crystal, space group, case, theory, result
Li2SnTeO6, Pnn2, electrons, HSE06 with spin–orbit coupling, Seebeck coefficient at 600 K (doping 1e+18 per cm³) -480 μV/K; Seebeck coefficient at 600 K (doping 1e+19 per cm³) -286 μV/K; Seebeck coefficient at 600 K (doping 1e+20 per cm³) -115 μV/K
strontium lutetium oxide, Cmcm, n-type carriers, r²SCAN with spin–orbit coupling, Seebeck coefficient at 600 K (doping 1e+18 per cm³) -538 μV/K; Seebeck coefficient at 600 K (doping 1e+19 per cm³) -342 μV/K; Seebeck coefficient at 600 K (doping 1e+20 per cm³) -158 μV/K; Seebeck coefficient at 600 K (doping 1e+21 per cm³) -43 μV/K
S2Ta3, Aem2, n-type carriers, HSE06 with spin–orbit coupling, Seebeck coefficient at 600 K (doping 1e+18 per cm³) 5 μV/K; Seebeck coefficient at 600 K (doping 1e+19 per cm³) -1 μV/K; Seebeck coefficient at 600 K (doping 1e+20 per cm³) -51 μV/K; Seebeck coefficient at 600 K (doping 1e+21 per cm³) -31 μV/K
C6H6CuN5, Pmmn, electrons, r²SCAN with spin–orbit coupling, Seebeck coefficient at 600 K (doping 1e+18 per cm³) -740 μV/K; Seebeck coefficient at 600 K (doping 1e+19 per cm³) -542 μV/K; Seebeck coefficient at 600 K (doping 1e+20 per cm³) -344 μV/K; Seebeck coefficient at 600 K (doping 1e+21 per cm³) -157 μV/K